{"formula": "Mo3Te2Se4", "sg": "P3m1", "xc": "r2SCAN+rVV10", "energy above hull [meV/atom]": 37, "cohesive energy [eV/atom]": 4.33, "density [g/cm³]": 6.92, "formation energy with spin-orbit coupling [eV/atom]": -0.563}
{"formula": "WMoTe2Se2", "sg": "P-3m1", "xc": "r2SCAN+rVV10", "energy above hull [meV/atom]": 35, "cohesive energy [eV/atom]": 4.56, "density [g/cm³]": 8.33, "formation energy with spin-orbit coupling [eV/atom]": -0.409}
{"formula": "Ce4MoO10", "sg": "R-3m", "xc": "r2SCAN+U", "energy above hull [meV/atom]": 47, "density [g/cm³]": 7.10}
{"formula": "K2TlGaI4", "sg": "P2/m", "xc": "r2SCAN+rVV10", "energy above hull [meV/atom]": 68, "cohesive energy [eV/atom]": 2.70, "density [g/cm³]": 4.36, "formation energy with spin-orbit coupling [eV/atom]": -1.041}
{"formula": "Rb3TlO3", "sg": "C2/m", "xc": "DFT (r2SCAN)", "energy above hull [meV/atom]": 9, "cohesive energy [eV/atom]": 3.03, "density [g/cm³]": 5.31, "formation energy with spin-orbit coupling [eV/atom]": -1.193}
{"formula": "Na2BiInCl6", "sg": "R3", "xc": "r2SCAN+rVV10", "energy above hull [meV/atom]": 75, "cohesive energy [eV/atom]": 3.07, "density [g/cm³]": 3.44, "formation energy with spin-orbit coupling [eV/atom]": -1.490}
{"formula": "NaGaNb(PO4)3", "sg": "R3c", "xc": "DFT (r2SCAN)", "energy above hull [meV/atom]": 3, "cohesive energy [eV/atom]": 5.53, "density [g/cm³]": 3.36}
{"formula": "Cs6InAs3", "sg": "P2_1/m", "xc": "r2SCAN+rVV10", "energy above hull [meV/atom]": 0.0, "cohesive energy [eV/atom]": 2.26, "density [g/cm³]": 4.84}